Formula & Space group & Functional & Result \\
\hline
SnS2 & I-42d & r2SCAN & cell volume (12 atoms) 347.4 Å³ \\
Cd2SbCl & No. 160 & PET-OMAD-S (machine-learned potential) & cell volume (hexagonal axes) 388.2 Å³; number of atoms in the cell 12 \\
Ta3Fe8Sn & No. 160 & PET-OMat-S (machine-learned potential) & unit cell volume (hexagonal axes) 482.2 Å³; number of formula units Z 3; volume per atom 13.40 Å³ \\
CsAu & No. 194 & r2SCAN+rVV10 & cell volume V 154.9 Å³; number of atoms in the cell 4 \\
NbVCo & Amm2 & r2SCAN & unit-cell volume 334.3 Å³; number of atoms in the cell 24 \\
HfVN2 & P-6m2 & r2SCAN & conventional cell volume 40.28 Å³; number of atoms in the cell 4 \\
In2Zr6C3S6 & No. 162 & r2SCAN & unit-cell volume 326.1 Å³; number of atoms in the cell 17 \\
orthorhombic SrH2 & - & vdW-DF-C09 & conventional cell volume (12 atoms) 173.2 Å³ \\
spinel CdFe2O4 & Fd-3m & optB88-vdW & cell volume (56 atoms) 667.5 Å³ \\
Ir5Ga3 & No. 65 & PBEsol & unit cell volume (Z = 2) 224.6 Å³ \\
AlB2-type TaB2 & No. 191 & PBEsol & unit cell volume 27.16 Å³; number of formula units Z 1 \\
defect chalcopyrite ZnGa2S4 & - & HSE06 & conventional cell volume (14 atoms) 297.8 Å³; volume per atom 21.27 Å³ \\